Task: estimate the r²SCAN result for MgPbBeSnTe4 (P2/m).
Answer: ⟨d⟩ from the Be site to its 6 NNs 2.817 Å